Computed values

| compound | symmetry | method | remark | total magnetic moment [μB/formula unit] |
|---|---|---|---|---|
| Au8SnS6 | Pna21 | DFT-r2SCAN | - | 0.00 |
| CoRh2Cr | I4/mmm | DFT-PBEsol | doubtful | 0.61 |
| MnCoAs | P-62m | DFT-PBE | - | 3.2 |
| MgVO5P | C2/c | DFT-PBE | - | 2.0 |
| GaCo4 | I4/m | optB88-vdW+SOC | - | 4.94 |
| Ca3Cr2O7 | I4/mmm | DFT-PBEsol | not the ground state | 3.82 |
| ScYSb | P4/nmm | DFT-PBE | - | 0.27 |
| Fe3PtNi2 | P4/mmm | DFT-HSE06 | another spin order may be lower | 11.53 |
| Ni7Mg2 | C2/m | DFT-r2SCAN | - | 3.1 |
| Pd12V2TiTa | I4/mmm | DFT-PBEsol | another spin order may be lower | 3.58 |
| Sc3NiMgN4 | Cmcm | DFT-r2SCAN | - | 1.00 |
| Mo2PoSe4 | P-3m1 | r2SCAN+rVV10 | - | 0.00 |
| InYBa2Se5 | Cmc21 | r2SCAN+rVV10 | - | 0.00 |
| TlSr3Li | Pmmn | r2SCAN+rVV10 | the magnetic order is undecided | 0.44 |
| NbHfB2 | P4/mmm | DFT-r2SCAN | - | 0.00 |
| Sn2La2SiO9 | C2/m | DFT-r2SCAN | - | 0.00 |
| TaFe3Sr3Si2O14 | P321 | DFT-HSE06 | the magnetic order is undecided | 5.00 |
| Al3Co2Si3 | I-4m2 | DFT-r2SCAN | - | 0.00 |
| Al5RuU | P4/mmm | PBEsol+SOC | not the ground state | 1.18 |
| Pd5ReSi | P4/mmm | DFT-r2SCAN | another spin order may be lower | 3.22 |
| Y2Ni2In | Cmmm | r2SCAN+rVV10 | - | 0.00 |
| triiron aluminide | Fm-3m | DFT-r2SCAN | - | 7.37 |
| Sn2InCsS6 | C2/m | DFT-PBE | - | 0.00 |
| GaZnHg2AuNi2 | I4mm | DFT-r2SCAN | - | 0.00 |